We ran r²SCAN on YAuSb in P63/mmc, hexagonal and found that its ΔHf is -0.99 eV/atom.
When Ba2AuIn2 in C2/m, monoclinic is calculated with r²SCAN, the ΔHf is -0.62 eV/atom.
When K2MgAu2 in Immm, orthorhombic is calculated with r2SCAN+rVV10, the ΔHf is -0.25 eV/atom.
When In5Ga6 in C2/m, monoclinic is calculated with r²SCAN, the ΔHf is 0.07 eV/atom.